First-principles data

Within HSE06, a randomly substituted solid solution of In4.5Sc1.5WO12 in R-3, #148 is found to have a calculated band-gap energy (incl. SOC) of 4.20 eV.
Mo3CoPtN in P213 was studied in r²SCAN, where its calculated band-gap energy (incl. SOC) equals 0.00 eV.
Au5ZrMg4 in P4/mmm, #123 was studied in r²SCAN, where its calculated band-gap energy (incl. SOC) equals 0.00 eV.
SnGa9In2 in P4/mmm, #123 was studied in r²SCAN, where its calculated band-gap energy (incl. SOC) equals 0.00 eV.
Within HSE06, a randomly substituted solid solution of MgxZn1−xSe (x = 0.622) in F-43m, #216 is found to have a calculated band-gap energy (incl. SOC) of 3.00 eV and a calculated band gap bowing parameter of 0.42 eV.
HfVMn in Imma was studied in r²SCAN, where its calculated band-gap energy (incl. SOC) equals 0.00 eV.
Within r²SCAN, PtRh6Mo2 in C2/m, #12 is found to have a calculated band-gap energy (incl. SOC) of 0.00 eV.
Within HSE06, Zr2Si2TeSe in P4mm is found to have a calculated band-gap energy (incl. SOC) of 0.00 eV.